crystal	space group	case	theory	remark	result	experiment
CuIrSr2N	P4/mmm	-	r2SCAN meta-GGA	-	density of states at the Fermi level with spin-orbit coupling 0.39 per eV per atom	-
Al2B5N6P	R3m	-	DFT (PBEsol)	-	elastic stiffness constant C33 643.5 GPa; elastic stiffness constant C44 131.6 GPa; ν_VRH 0.251; theoretical Vickers hardness (H_v, empirical model) 22.68 GPa; polycrystalline longitudinal sound velocity 11.65 km s⁻¹; aggregate shear-wave velocity V_S 6.719 km s⁻¹	-
Sb3AsTe2	P-3m1	-	r²SCAN+rVV10	-	weighted surface energy of the Wulff shape 0.35 J/m2; Wulff area fraction of the main facet family 42 %; particle flatness (Wulff model) 2; elongation of the Wulff shape 1; Wulff shape sphericity Ψ 0.86; ΔE_f (5 nm particle) 0.043 eV/atom	-
Al0.2857Mg0.1429O0.5714 glass	-	Cl in an interstitial position (Cl_i), average over sites	HSE06 hybrid DFT	this method missed its lab check; a learned potential made the glass; often inside a band	E_vert(+1→0) referenced to the valence band maximum 5.23 eV; unrelaxed charge transition level, energy below E_CBM, +1 → 0 in the +1 geometry -0.05 eV	-
Tm0.9Mg0.1O1.45 in contact with 4H-SiC	-	-	r²SCAN with hybrid band edges	a learned potential made the glass; this method failed a lab check: barrier for electrons; 4f levels left out	electron injection barrier 0.041 eV	-
Al2Sr3O5Cl2	P212121	-	r²SCAN with spin–orbit coupling	-	spin splitting of the valence band 0.00 meV; CB spin splitting 0.00 meV	-
NiSeO4 (nickel selenate)	Cmcm	-	r²SCAN+U	-	convex hull distance ΔE_hull 0.0 meV per atom; volumetric mass density 4.77 g/cm^3	density = 4.808 g/cm³ (NiSO4 type, 298 K, X-ray density, X-ray powder diffraction)
Bi2GeTe4(0001) (R-3m) deposited on PbTi3O7(001) (P21/m)	-	-	r²SCAN+rVV10	-	work of separation W_sep 0.31 J/m2; shortest interatomic distance across the interface 3.19 Å; interfacial dipole -0.20 eV	-